We ran DFT (r2SCAN) on CHo2N2O2 (P-3m1, no. 164) and found that its electronic part of the relative permittivity (εel) is 3.82, its ε0 − ε∞ is 6.95, its refractive index n is 1.95, its optical anisotropy Δn is 0.291, its normal-incidence reflectivity from ε∞ is 0.104 and its electronic polarizability is 11.0 Å³ per formula unit.

When AgGaGeS4 (I-4, no. 82) is calculated with hybrid DFT (HSE06), the electronic part of the relative permittivity (εel) is 5.38, the refractive index n is 2.32, the optical anisotropy Δn is 0.003, the normal-incidence reflectivity from ε∞ is 0.158 and the electronic polarizability is 22.6 Å³ per formula unit.

We ran r²SCAN+rVV10 and HSE06 on C22H12MnO8 (P-1) and found that its electronic part of the relative permittivity (εel) is 3.27, its ε0 − ε∞ is 1.28, its refractive index n is 1.81, its optical anisotropy Δn is 0.531, its normal-incidence reflectivity from ε∞ is 0.083 and its electronic polarizability is 42.3 Å³ per formula unit.

We ran DFT (r2SCAN) on B2CaGeO6 (R-3, no. 148) and found that its electronic part of the relative permittivity (εel) is 3.11, its ε0 − ε∞ is 5.64, its refractive index n is 1.76, its optical anisotropy Δn is 0.118, its normal-incidence reflectivity from ε∞ is 0.076 and its electronic polarizability is 9.86 Å³ per formula unit.

When P2S6Ti (Fdd2, no. 43) is calculated with r²SCAN and r²SCAN+rVV10, the electronic part of the relative permittivity (εel) is 5.89, the ε0 − ε∞ is 4.16, the refractive index n is 2.43, the optical anisotropy Δn is 0.578, the normal-incidence reflectivity from ε∞ is 0.173 and the electronic polarizability is 33.1 Å³ per formula unit.

When As2OSr4 (I4/mmm, no. 139) is calculated with hybrid DFT (HSE06), the electronic part of the relative permittivity (εel) is 6.58, the refractive index n is 2.57, the optical anisotropy Δn is 0.085, the normal-incidence reflectivity from ε∞ is 0.193 and the electronic polarizability is 29.5 Å³ per formula unit.

When CoCr4NiS8 (F-43m, no. 216) is calculated with r²SCAN+U and HSE06, the electronic part of the relative permittivity (εel) is 8.27, the ε0 − ε∞ is 2.39, the refractive index n is 2.88, the optical anisotropy Δn is 0.000, the normal-incidence reflectivity from ε∞ is 0.234 and the electronic polarizability is 42.0 Å³ per formula unit.

We ran r²SCAN and r²SCAN+rVV10 on CuAlCOCl4 (P-1) and found that its electronic part of the relative permittivity (εel) is 2.71, its ε0 − ε∞ is 1.47, its refractive index n is 1.65, its optical anisotropy Δn is 0.054, its normal-incidence reflectivity from ε∞ is 0.060 and its electronic polarizability is 15.7 Å³ per formula unit.